When Rb2HgSnSe4 [I-42m] is calculated with SevenNet-l3i5 (machine-learned potential), the lowest optical-branch frequency at the BZ center (negative for an imaginary mode) is 29.87 cm^-1.

When SrZnSSe [R3m] is calculated with DFT-PBEsol, the lowest optical-branch frequency at the BZ center (negative for an imaginary mode) is 54.11 cm^-1, the relative permittivity εr (electronic contribution, averaged over directions) is 7.474 and the long-wavelength index of refraction (isotropic average) is 2.734.

We ran HISS on ScZrN2 [P4/mmm] (-1.5% uniaxial strain along [110]) and found that its lowest optical-branch frequency at the BZ center (negative for an imaginary mode) is 253.1 cm^-1.

We ran DFT-PBEsol on NaScPb2O6 [R3] (-0.5% biaxial strain in the (10-10) plane) and found that its lowest optical-branch frequency at the BZ center (negative for an imaginary mode) is 120.4 cm^-1.

We ran DFT (LDA) on 2H-niobium diselenide [P6_3/mmc] (+1.5% biaxial strain in the (0001) plane) and found that its lowest optical-branch frequency at the BZ center (negative for an imaginary mode) is 20.07 cm^-1.

When KY2BiO6 [R3] (at 8 GPa) is calculated with r2SCAN+D3(BJ), the lowest optical-branch frequency at the BZ center (negative for an imaginary mode) is 115.0 cm^-1, the relative permittivity εr (electronic contribution, averaged over directions) is 3.964, the long-wavelength index of refraction (isotropic average) is 1.991 and the refractive index difference ne − no is -0.067.

When Ba3SrNb2O9 [P-3m1] is calculated with hybrid DFT (HSE06), the lowest optical-branch frequency at the BZ center (negative for an imaginary mode) is -86.54 cm^-1.

We ran DFT-PBEsol on ZrRhNiCu [Pmmm] (+3% uniaxial strain along [001]) and found that its lowest optical-branch frequency at the BZ center (negative for an imaginary mode) is 146.8 cm^-1.

When AgCd2AlTe4 [I-42m] (+1.5% biaxial strain in the (001) plane) is calculated with hybrid DFT (HSE06), the lowest optical-branch frequency at the BZ center (negative for an imaginary mode) is 35.87 cm^-1.

When ordered ZnS0.75Te0.25 [R3m] is calculated with PET-OMAD-S (machine-learned potential), the lowest optical-branch frequency at the BZ center (negative for an imaginary mode) is 39.74 cm^-1.

When C2H6Zn [P21/c] (at 0.5 GPa) is calculated with HSE06+D3, the lowest optical-branch frequency at the BZ center (negative for an imaginary mode) is 47.51 cm^-1.

We ran PET-OMAD-S+D3(BJ) (machine-learned potential) on montroydite (HgO) [Pnma] and found that its lowest optical-branch frequency at the BZ center (negative for an imaginary mode) is 40.07 cm^-1.